Compound	Symmetry	System	Method	Remark	Result	measured
CrMgO6Y2	P-1, No. 2	-	r²SCAN+U	-	conduction-band effective mass 3.80 mₑ	-
O7Si2SnZr	C2, No. 5	-	r2SCAN	-	electron Fröhlich coupling constant 5.00; polaronic binding energy of a conduction electron 262 meV; valence-band Fröhlich constant 6.88; average LO phonon energy 48 meV	-
LiGa(BO3)(OH)·H2O	Cc, No. 9	-	r²SCAN+rVV10	-	formation energy relative to the convex hull 32 meV/atom; cohesive energy 4.79 eV atom⁻¹; theoretical density 2.44 g/cm^3	-
O2Si	P6_222, No. 180	[0001] axis strained uniaxially by -1.2%	G0W0+BSE	-	binding energy E_bind of the lowest momentum-direct exciton 1.169 eV; n(589 nm) with excitonic effects 1.524	unstrained O2Si (high (β) quartz, P6222): refractive index 1.54 (at 589 nm, mean index, high-temperature form); unstrained O2Si (α-quartz, P3121): exciton binding energy 0.6 eV (single crystal, approximate, absorption edge minus first exciton peak)
BaZn2Al5	Immm	-	r2SCAN	-	rigidity modulus 43.4 GPa; Young modulus 106 GPa; Poisson ratio 0.22; theoretical density 4.19 g/cm^3; bulk modulus −V(∂P/∂V) 61.5 GPa; universal anisotropy factor A_U 0.55	-
Rh3Ti2Zn3	R-3m, No. 166	superlattice, 2/2 stacking	PET-OMat-S (machine-learned potential)	-	formation energy from the elements -0.48 eV atom⁻¹	-
Cs2GaO10P3	P2_1/c, No. 14	-	r2SCAN	-	3p orbital population per P atom (occupied states) 1.1; DOS-weighted average of E − E_VBM over occupied P 3p states -5.56 eV; 2p orbital population per O atom (occupied states) 5.0; DOS-weighted average of E − E_VBM over occupied O 2p states -2.98 eV	-
Fe8VO4(PO4)7	P1	(101) surface	r²SCAN+U	perhaps lowered by a distortion	surface energy 0.65 J m-2	-